SrFePdAl5 [Imm2, orthorhombic] was studied in r2SCAN + spin-orbit coupling, where its palladium orbital moment m_orb for S ∥ a equals 0.002 μB and its μ_orb of Pd (spins ∥ c) equals 0.002 μB.
Within r2SCAN+rVV10, C10H14MgN4O8 [P-1, triclinic] is found to have a second-order elastic constant C11 of 30.2 GPa, a second-order elastic constant C12 of 15.9 GPa, a second-order elastic constant C13 of 15.6 GPa, a second-order elastic constant C22 of 23.0 GPa, a second-order elastic constant C23 of 20.6 GPa and a second-order elastic constant C33 of 58.3 GPa.
CsPbInBr6 [P312, trigonal] was studied in r2SCAN+rVV10, where its energy above the convex hull equals 66 meV/atom, its atomisation energy per atom equals 2.94 eV/atom, its crystal density equals 4.20 g/cm^3 and its energy of formation including the spin-orbit interaction equals -1.198 eV/atom.
Sr3Ir4Zn2 [C2/m] was studied in r2SCAN meta-GGA, where its principal EFG component V_zz at the Zn site equals 10.6 ×10²¹ V/m², its Zn-site field-gradient asymmetry parameter equals 0.51, its Zn NQCC (absolute value) equals 31.3 MHz and its highest Zn NQR frequency equals 8.97 MHz.
Cs4BeBiAs [P2_1/m, monoclinic] was studied in r2SCAN+rVV10, where its V/N equals 47 Å^3/atom.
Within HSE06 hybrid DFT, Cl on O's site in SrWO4 [P4/nbm] is found to have a donor level (+1/0) above E_v of 3.44 eV and a donor level (+1/0) below E_c of 1.90 eV.
Zr3AuN [Pm-3m, cubic] was studied in r2SCAN meta-GGA (remark: metallic, and in good metals electrons carry most of the heat), where its B/G equals 2.08, its longitudinal elastic wave velocity (v_l) equals 5.52 km s⁻¹, its transverse speed of sound equals 2.99 km s⁻¹, its mean sound speed equals 3.33 km s⁻¹, its Debye characteristic temperature equals 382 K and its theoretical minimum κ_L equals 0.95 W/m-K.
Within r2SCAN meta-GGA, HgNiO [Cmmm, orthorhombic] is found to have a magnetization M of 0.4 μB/atom.